HfNiSi$_{4}$Ti$_{2}$ (space group Pm); r2SCAN; unit-cell volume (8 atoms): 116.7 Å³
AgAuBa$_{6}$Pt$_{2}$ (space group R3); r2SCAN; volume of the unit cell (hexagonal axes): 1263 Å³; number of atoms in the cell: 30
TeY$_{5}$ (space group P4/mmm); PBEsol; unit cell volume (6 atoms): 176.3 Å³
In2AlGaSe4 (space group P1); LDA; conventional cell volume: 201.1 Å³; number of formula units Z: 1
AgTe$_{2}$Y (space group R$\bar{3}$m); HSEsol; volume of the unit cell (hexagonal axes, Z = 3): 337.7 Å³
scandium(III) sulfide (space group P2$_{1}$/m); r2SCAN+D3(BJ)-ATM; unit cell volume (Z = 2): 214.2 Å³; volume per atom: 21.42 Å³
C$_{3}$NZr$_{4}$ (space group Pm$\bar{3}$m); r2SCAN; unit cell volume: 102.5 Å³; number of formula units Z: 1
WCoCuAl (space group P4mm); EAM (force field) (remark: doubtful: it relaxed to a cell whose proportions differ from the given one's by over 8%); cell volume: 55.50 Å³; number of formula units Z: 1; volume per atom: 13.88 Å³